We ran WC on Ge1 Si3 Ta2 (P4/nmm) (remark: doubtful: it includes the strain energy of another functional's geometry) and found that its E_form is -0.40 eV/atom.